DFT results

## Heusler Ni2ZrIn (Fm-3m, #225)
PBE results
unit-cell volume: 252.6 Å³
number of formula units Z: 4